Simulation summary

Q: What does a learned potential, on slabs that it relaxed and DFT didn't give for Sn<sub>2</sub>Zn<sub>2</sub>As<sub>3</sub>N in C2 (face: (1 1 0))?
A: The Wulff-averaged surface energy from slabs optimized by a machine learning interatomic potential without DFT relaxation is 0.86 J/m^2, the surface area share of the dominant form in the equilibrium morphology (slabs relaxed by ML potential, not DFT) is 22 %, the flatness of the Wulff polyhedron based on surface slabs relaxed only with a machine-learned force field is 1.081, the elongation of the Wulff construction from slabs optimized with a machine learning interatomic potential but not with DFT is 1.01, the sphericity Ψ of the Wulff construction from slabs optimized with a machine-learned interatomic potential and not with DFT is 0.96 and the {110} contribution to the surface area of the equilibrium crystal shape (ECS), from slabs optimized with an ML potential rather than DFT is 15 %.

Task: estimate the a learned potential, on slabs that it relaxed and DFT didn't result for Bi<sub>25</sub>BO<sub>40</sub> in P23.
Answer: Wulff-averaged surface energy from slabs optimized by a machine learning interatomic potential without DFT relaxation 0.63 J/m^2, surface area share of the dominant form in the equilibrium morphology (slabs relaxed by ML potential, not DFT) 53 %, flatness of the Wulff polyhedron based on surface slabs relaxed only with a machine-learned force field 1, elongation of the Wulff construction from slabs optimized with a machine learning interatomic potential but not with DFT 1 and sphericity Ψ of the Wulff construction from slabs optimized with a machine-learned interatomic potential and not with DFT 0.95

Task: estimate the a learned potential, on slabs that it relaxed and DFT didn't result for V<sub>5</sub>Ti<sub>4</sub> in I4/mmm (face: (0 0 1)).
Answer: Wulff-averaged surface energy from slabs optimized by a machine learning interatomic potential without DFT relaxation 2.29 J/m^2, surface area share of the dominant form in the equilibrium morphology (slabs relaxed by ML potential, not DFT) 15 %, flatness of the Wulff polyhedron based on surface slabs relaxed only with a machine-learned force field 1, elongation of the Wulff construction from slabs optimized with a machine learning interatomic potential but not with DFT 1.12, sphericity Ψ of the Wulff construction from slabs optimized with a machine-learned interatomic potential and not with DFT 0.98 and {001} contribution to the surface area of the equilibrium crystal shape (ECS), from slabs optimized with an ML potential rather than DFT 4 %